Computed values

1T-hafnium(IV) selenide (P-3m1) | PBE+D3(BJ) | unit cell volume 72.61 Å³ | number of formula units Z 1
Sr2MgAl (Fm-3m) | r2SCAN | unit cell volume (16 atoms) 531.8 Å³ | volume per atom 33.24 Å³
AuGaTe2 (P3m1) | optB88-vdW | volume of the unit cell 130.8 Å³ | number of atoms in the cell 4 | volume per atom 32.71 Å³
NbIr (P4/mmm) | PET-MAD-S 1.6 (machine-learned potential) | cell volume V (2 atoms) 31.96 Å³
CoCuAl2 (Cmme) | N12 | cell volume (Z = 4) 193.4 Å³
Zr8Al4CN3 (P-3m1) | PBEsol | unit cell volume (16 atoms) 261.2 Å³
platinum monosilicide (PtSi) (C2/m) | PBEsol | conventional cell volume (16 atoms) 248.7 Å³
Mg3Y3Zn2Al (P-62m) | MS0 | unit cell volume (9 atoms) 207.6 Å³ | volume per atom 23.07 Å³
Ta8Al (I4/mmm) | r2SCAN | cell volume (Z = 2) 320.9 Å³
TiTaWCo (F-43m) | LDA | volume of the conventional unit cell 229.6 Å³ | number of formula units Z 4
Sc3Al(BO3)4 (R32) | r2SCAN | unit cell volume (hexagonal axes, Z = 3) 610.2 Å³
BaCu2 (P6/mmm) | LDA | conventional cell volume 67.92 Å³ | number of formula units Z 1 | volume per atom 22.64 Å³
CuAu (Cmmm) | r2SCAN | conventional cell volume (Z = 4) 116.0 Å³ | volume per atom 14.50 Å³
Rb4CdNi3F12 (R-3m) | PBE+U | unit cell volume (hexagonal axes) 977.4 Å³ | number of atoms in the cell 60
Mg4MnCd3S4Te4 (Cm) | r2SCAN | unit-cell volume (32 atoms) 908.1 Å³
GaSnSe2 (I4/mcm) | r2SCAN+rVV10 | volume of the unit cell (16 atoms) 417.1 Å³ | volume per atom 26.07 Å³